Computed values

- HgZn2Te3 (mercury zinc telluride) (Cc), mobile holes (h⁺): r2SCAN + spin-orbit coupling (remark: The undoped crystal's own electrons and holes change the coefficient by 10 μV/K or more up to 10¹⁸ per cm³ at 900 K, and the second set's often at heavier doping and lower temperature too. Those values hang on the gap, and on giving electrons and holes the same relaxation time. r2SCAN usually makes a gap too narrow. HSE06 gives these bands a gap of 1.14 eV) Seebeck coefficient at 900 K (doping 1e+18 per cm³) 489 μV/K, Seebeck coefficient at 900 K (doping 1e+19 per cm³) 403 μV/K, Seebeck coefficient at 900 K (doping 1e+20 per cm³) 216 μV/K, Seebeck coefficient at 900 K (doping 1e+21 per cm³) 76 μV/K